Si at the Al position (Si_Al) in orthorhombic YMgAlSe₄ [#74] (at the allowed chemical potentials that minimize its formation energy) was studied in r²SCAN+rVV10 with HSE06 band edges, where its midgap formation energy equals 0.31 eV.
Within r2SCAN, orthorhombic Zr₂Se₂S [#71] is found to have a ρ × λ (worst axis) of 24.8 ×10⁻¹⁶ Ω m².
monoclinic Zn₃GeTe₂F₆ [#5] was studied in r2SCAN, where its bulk modulus B equals 44 GPa.
Within r²SCAN with HSE06 band edges, F on O's site in Ba2GaNbO6 [Fm-3m] (remark: further charges may be stable) is found to have a full width at half maximum of the emission band at 300 K for hole capture at charge 0 of 0.67 eV.
rhombohedral SiSbH [#160] was studied in rev-vdW-DF2, where its wavenumber of the lowest-lying optical phonon at the Brillouin zone centre (negative if imaginary) equals 310.9 1/cm.
Within r2SCAN, monoclinic RaYb₂F₈ [#12] is found to have an Yb local moment of 0.97 Bohr magnetons.
Within r²SCAN+rVV10, CsAg2Br2F [P21/m] is found to have an energy offset between the first and second valence bands of 0.25 eV.
Within r2SCAN, orthorhombic Ti₂AlSn₃ [#38] is found to have an Im ε_inter at ħω = 0.5 eV of 47, an Im ε_inter at ħω = 0.75 eV of 28, an Im ε_inter at ħω = 1 eV of 27, an Im ε_inter at ħω = 1.25 eV of 26, an Im ε_inter at ħω = 1.5 eV of 23 and an Im ε_inter at ħω = 2 eV of 23.
monoclinic BaAlSiN₃ [#4] was studied in PBEsol (remark: without LO-TO splitting), where its ω_max(Γ) equals 936 1/cm.
C15 TiCr₂ was studied in r²SCAN+rVV10, where its magnetic moment per atom equals 0.0 Bohr magnetons per atom.
Within r2SCAN, tetragonal VMo₄Ir₅ [#123] is found to have a heat of formation of -0.4 eV/atom.
Within r²SCAN with HSE06 band edges, substitutional Zn (Zn_Si) in Si-I (at the allowed chemical potentials that minimize its formation energy) (remark: further charges may be stable) is found to have a defect formation energy at the valence band maximum (q = 0) of 2.26 eV, a defect formation energy at the valence band maximum (q = -1) of 2.71 eV and a defect formation energy at the valence band maximum (q = -2) of 3.36 eV.
CsAlH5As3O12 [Cc] was studied in r2SCAN, where its E_above_hull equals 0.0 meV per atom, its atomization energy per atom equals 4.23 eV/atom and its D_calc equals 3.73 g/cm^3. Measurements on CsAlH5As3O12 (monoclinic) find a density of 3.756 g/cm³ (calculated from X-ray cell).
P63mc ZnO(0001)B on Pbam Ca2SnO4(010), fit 2 was studied in r²SCAN+rVV10, where its work of separation equals 2.25 J/m^2 and its shortest distance across the interface equals 1.99 Å.
Within r2SCAN, tetragonal Ca₂TaPt₄Ga₃ [#115] is found to have a main component Vzz of the EFG tensor at Ca of 0.82 ×10²¹ V/m², a Ca-site field-gradient asymmetry parameter of 0.63, an abs(CQ) for Ca of 0.813 MHz, a highest NQR transition frequency for Ca of 0.167 MHz, a main component Vzz of the EFG tensor at Ta of 8.01 ×10²¹ V/m² and a Ta-site field-gradient asymmetry parameter of 0.00.
Within r2SCAN, orthorhombic YMg₅Pd [#63] is found to have a hyperbolic window width of 0.00 eV and an average interband ε₂ between 800 and 2500 nm of 62.